Simulation summary

1. Cu2GeSe2Te (Imm2): DFT-PBEsol cell volume V (Z = 2) 272.2 Å³
2. In3Al3P4As2 (P3m1): DFT-r2SCAN cell volume V (Z = 1) 285.8 Å³, volume per atom 23.82 Å³
3. Hf₂CoIn (P4/mmm): DFT-PBEsol cell volume V (Z = 1) 72.24 Å³
4. 2H-Ge: GFN1-xTB (tight binding) cell volume V (4 atoms) 97.40 Å³
5. RbYOSe (Pmm2): DFT-r2SCAN cell volume V 121.1 Å³, number of atoms in the cell 4
6. Hf₃CN (R3̄): DFT-r2SCAN cell volume V (hexagonal axes) 427.5 Å³, number of atoms in the cell 30
7. KFeSSe (Cc): DFT-PBE (remark: not the ground state) cell volume V (Z = 4) 419.7 Å³
8. TaHf₂C₃ (P3̄m1): DFT-r2SCAN cell volume V 71.83 Å³, number of atoms in the cell 6